Calculated properties

At the WC level, ScInAl2N4 [P2/m] shows a volume of the unit cell of 80.72 Å³, a number of formula units Z of 1 and a volume per atom of 10.09 Å³.
At the r2SCAN level, VCr2PtN [P4/mmm] shows a cell volume of 60.25 Å³ and a number of atoms in the cell of 5.